First-principles data

[r2SCAN] Zn7V3O19SH3 (P63mc): elastic stiffness C11 = 155 GPa, elastic stiffness C12 = 86.9 GPa, elastic stiffness C13 = 68.7 GPa, elastic stiffness C33 = 163 GPa, elastic stiffness C44 = 24.1 GPa
[r²SCAN+U] InMnF3 (Pm-3m): elastic stiffness C11 = 120 GPa, elastic stiffness C12 = 50.4 GPa, elastic stiffness C44 = 21.9 GPa
[r2SCAN] V2CaTeO8 (C2/m): elastic stiffness C11 = 68.3 GPa, elastic stiffness C12 = 45.1 GPa, elastic stiffness C13 = 28.7 GPa, elastic stiffness C22 = 165 GPa, elastic stiffness C23 = 61.1 GPa, elastic stiffness C33 = 105 GPa
[r2SCAN] AlNb4C2Sb (P-6m2): elastic stiffness C11 = 302 GPa, elastic stiffness C12 = 91.4 GPa, elastic stiffness C13 = 133 GPa, elastic stiffness C33 = 300 GPa, elastic stiffness C44 = 127 GPa
[r2SCAN] chopinite tribasic magnesium phosphate (P21/c): elastic stiffness C44 = 73.1 GPa, elastic stiffness C55 = 60.7 GPa, elastic stiffness C66 = 49.7 GPa, elastic stiffness C15 = -26.3 GPa, elastic stiffness C25 = -12.5 GPa, elastic stiffness C35 = -18.8 GPa
[r2SCAN] Ca2AuN (Cmcm): elastic stiffness C44 = 39.1 GPa, elastic stiffness C55 = 31.9 GPa, elastic stiffness C66 = 21.1 GPa
[r2SCAN] W3Sc2Si4 (Pnma): elastic stiffness C11 = 355 GPa, elastic stiffness C12 = 93.6 GPa, elastic stiffness C13 = 119 GPa, elastic stiffness C22 = 358 GPa, elastic stiffness C23 = 142 GPa, elastic stiffness C33 = 312 GPa
[r2SCAN] RhCa2 (C2/m): elastic stiffness C44 = 25.7 GPa, elastic stiffness C55 = 19.6 GPa, elastic stiffness C66 = 21.2 GPa, elastic stiffness C15 = 5.3 GPa, elastic stiffness C25 = -1.9 GPa, elastic stiffness C35 = 4.9 GPa
[r²SCAN+U] Cr3W(PO4)6 (P1): elastic stiffness C11 = 131 GPa, elastic stiffness C12 = 12.9 GPa, elastic stiffness C13 = 44.1 GPa, elastic stiffness C22 = 131 GPa, elastic stiffness C23 = 40.8 GPa, elastic stiffness C33 = 95.0 GPa
[r²SCAN+rVV10] C9H16N3O2P (P21): elastic stiffness C46 = -0.1 GPa
[r2SCAN] MnP-type molybdenum monoarsenide: elastic stiffness C44 = 63.7 GPa, elastic stiffness C55 = 126 GPa, elastic stiffness C66 = 123 GPa
[r²SCAN+rVV10] Ba5P9 (Fdd2): elastic stiffness C11 = 86.1 GPa, elastic stiffness C12 = 28.3 GPa, elastic stiffness C13 = 31.5 GPa, elastic stiffness C22 = 69.8 GPa, elastic stiffness C23 = 24.3 GPa, elastic stiffness C33 = 71.0 GPa
[r2SCAN] NiTa2P (P21/m): elastic stiffness C11 = 420 GPa, elastic stiffness C12 = 173 GPa, elastic stiffness C13 = 161 GPa, elastic stiffness C22 = 418 GPa, elastic stiffness C23 = 183 GPa, elastic stiffness C33 = 370 GPa
[r2SCAN] TaTi3C4 (Cmmm): elastic stiffness C44 = 210 GPa, elastic stiffness C55 = 223 GPa, elastic stiffness C66 = 209 GPa
[r²SCAN+rVV10] Zn(HSeO3)2·2H2O (P21/c): elastic stiffness C11 = 75.5 GPa, elastic stiffness C12 = 14.5 GPa, elastic stiffness C13 = 13.8 GPa, elastic stiffness C22 = 37.5 GPa, elastic stiffness C23 = 25.6 GPa, elastic stiffness C33 = 40.4 GPa
[r2SCAN] Y2ON (R-3m): elastic stiffness C11 = 315 GPa, elastic stiffness C12 = 86.1 GPa, elastic stiffness C13 = 97.5 GPa, elastic stiffness C33 = 283 GPa, elastic stiffness C44 = 118 GPa, elastic stiffness C14 = 13.1 GPa